Calculated properties

r2SCAN run on Ta2Ge in Pnma, #62, dilute Pd impurity (remark: it replaces Ge; with a chemical potential of -0.87 eV for the replaced atom) finished: solution energy referenced to the solute's elemental chemical potential = 0.17 eV
r2SCAN run on Y3PdZn2 in P-3m1, #164 finished: formation energy from the elements = -0.56 eV atom⁻¹